DFT results

When HfTiCuGa$_2$Al$_3$ in Pmm2 (spin-orbit: if heavy) is calculated with the Boltzmann equation for a metal (r²SCAN, scaled by Ziman's formula, with PBEsol's spin-orbit correction), the Ziman resistivity ρ$_e$-ph at T = 77 K (r²SCAN plus SOC correction, if any) is 1.19 μΩ·cm.